r2SCAN gives ε-Mn₄N a Js of 1.08 T and a spin polarization at EF of -19 %. As measured, Mn4N (Pm-3m) has a saturation magnetisation of 0.23 T (cubic, 298 K).
r2SCAN+U predicts that CsV₃[BP₂O₈(OH)₂]₂·2H₂O (C2/m, No. 12) has a Js of 0.17 T.
r2SCAN+U gives Ra2YCr3O8 (P4/mmm) a Js of 0.22 T and a spin polarization at EF of -55 %.
r2SCAN gives the Ni-Pt-Au compound Ni₂Pt₈Au (C2/m, No. 12) a Js of 0.29 T and a spin polarization at EF of -24 %.